Cu1 Pd2 Sc1 (P4/mmm) by PET-OMat-S (machine-learned potential) -> elastic constant C44 65.01 GPa, Poisson's ratio (Hill average) 0.320, longitudinal speed of sound in a polycrystal 4.931 km/s, transverse speed of sound in a polycrystal 2.538 km/s, elastic Debye temperature 340.4 K
Ta5Ru6Ge (Immm) by r2SCAN -> bulk modulus 267 GPa
BiScCr2O6 (R3) by r2SCAN+U -> shear modulus 85.2 GPa, Young's modulus 220 GPa, Poisson ratio 0.29, density 6.69 g/cm³, hydrostatic bulk modulus 168 GPa, universal anisotropy index 0.27
Al1 La2 Ni3 Sn4 (P-4m2) by r2SCAN -> mean Bader basin volume (La) 22.8 Å³, mean Bader basin volume (Ni) 17.1 Å³, mean Bader basin volume (Al) 12.0 Å³, mean Bader basin volume (Sn) 25.3 Å³
P6/mmm NdGa2(10-12) on P4/nmm LaCuOSe(100) by r2SCAN+rVV10 -> shortest distance across 2.32 Å, interface dipole 0.0761 eV
Cd1 La2 Si1 (Fm-3m) by r2SCAN -> density 6.302 g/cm³, mean distance to the nearest neighbour 3.296 Å, lattice constant a 7.611 Å, mean distance from the Cd site to its 8 nearest neighbours 3.296 Å
In2VTe4 (P-3m1), at 600 K by r2SCAN+rVV10 -> frequency below which heat is carried (50%) 32 cm-1, frequency below which heat is carried (90%) 69 cm-1
Co1 Ir3 Yb2 (R-3m) by r2SCAN -> states at Fermi level with spin-orbit coupling 2.63 per eV per atom
Mg4 Sr3 Y1 (P4/mmm) by r2SCAN -> site moments (Y) 0.12 μB
Fe2Ir4Cu3 (C2/m) by HISS -> magnetic moment 1.1 μB per atom
MgZn2-type SmRu2 (10-11), half a layer of Ru termination above SmRu by r2SCAN -> tensile surface stress averaged over directions 2.8 N/m
Y2Se3 (C2/m) by HSE06 with spin–orbit coupling -> undoped Seebeck coefficient with scattering by density of states (900 K) -317 μV/K
LaAgSn2 (Cmcm) by r2SCAN -> field gradient Vzz (La) 1.29 ×10²¹ V/m², field gradient's asymmetry (La) 0.79, quadrupole coupling size (La) 6.45 MHz, highest NQR line (La) 1.29 MHz, field gradient Vzz (Ag) -3.09 ×10²¹ V/m², field gradient's asymmetry (Ag) 0.06
Ag1 F4 Rh1 (C2/c) by HSE06 -> electronic permittivity 2.99, refractive index 1.73, birefringence 0.182, reflectance below the gap 0.071, electronic polarisability 8.20 Å³ per formula unit
ordered WMnFeGa0.5Al0.5 (P-4m2) by r2SCAN -> interband ε2 (0.5 eV) 69, interband ε2 (0.75 eV) 50, interband ε2 (1 eV) 37, interband ε2 (1.25 eV) 33, interband ε2 (1.5 eV) 31, interband ε2 (2 eV) 24
C1 Ga2 Mn2 Y1 (P4/mmm), -1% [100] uniaxial strain by r2SCAN (remark: without LO-TO splitting) -> highest zone-center phonon 554 cm⁻¹